PbCl2 [Fm-3m], -3% uniaxial strain along [110]; GW (G0W0@PBEsol); theoretical bandgap: 4.44 eV [expt.: unstrained PbCl2 (orthorhombic, Pnma): band gap = 4.88 eV (298 K)]
BaCaHf2O6 [I-42m]; HSE; theoretical bandgap: 5.73 eV
AgI [F-43m]; r²SCAN; ε∞: 4.63; lowest zone-center optical phonon frequency: 96 cm⁻¹; highest phonon frequency at Γ with the non-analytical term correction: 115 cm⁻¹; average frequency of the IR-active modes: 96 cm⁻¹ [expt.: electronic permittivity = 4.9 (zincblende)]
zinc-blende BeS [F-43m], +1.5% uniaxial strain along [111]; PET-OMAD-S (machine-learned potential) (remark: without LO-TO splitting); highest phonon wavenumber at q = 0 (without LO–TO splitting): 569 cm⁻¹
rhombohedral Mn₃Cr₂I₁₂ (manganese chromium iodide) [R-3, no. 148]; r2SCAN+U+rVV10; atomic volume: 32.8 Å³ per atom
CsRbAu2 [I-42d]; GGA-PBE; density: 3.84 g/cc; energy above the convex hull of competing phases: 105 meV per atom; cohesive energy of the solid: 2.09 eV per atom
tetragonal LaVGe (lanthanum vanadium germanide) [I4/mmm, no. 139]; r²SCAN; max. atomic moment: 2.26 μ_B; magnetization: 0.00 T; absolute spin polarisation at the Fermi level: 0.0 %; min(E_non-FM) − EFM: -82.7 meV per magnetic atom
KSi2O2F5 [C2]; GGA-PBE; atomic volume: 17.1 Å³ per atom